When C₄H₆CoO₆ [P2₁/c] is calculated with r2SCAN+U+rVV10, the c_V(298 K) is 0.895 J g⁻¹ K⁻¹.

We ran DFT (r2SCAN) on AsCs₂F₅O [I4mm] and found that its c_V(298 K) is 0.412 J g⁻¹ K⁻¹.

When Ca₃Ga₂N₄ [C2/c] is calculated with DFT (r2SCAN), the c_V(298 K) is 0.570 J g⁻¹ K⁻¹.

We ran r2SCAN+U on Ca₂O₈V₃ [C2/m] and found that its c_V(298 K) is 0.674 J g⁻¹ K⁻¹.